Within r2SCAN meta-GGA, Ba3Rh3Sn in Cmcm is found to have a cell volume V of 769.4 Å³ and a number of atoms in the cell of 28.
Within HSE06 hybrid DFT, caesium tellurate in I4/mmm is found to have a unit cell volume (14 atoms) of 266.0 Å³.
Na3Ba3Bi2As in P-62m was studied in r²SCAN+rVV10, where its cell volume equals 310.7 Å³ and its number of atoms in the cell equals 9.
NbMo2WIr8Al4 in I4/mmm was studied in PET-MAD-S 1.6 (machine-learned potential), where its volume of the conventional unit cell equals 458.3 Å³ and its number of atoms in the cell equals 32.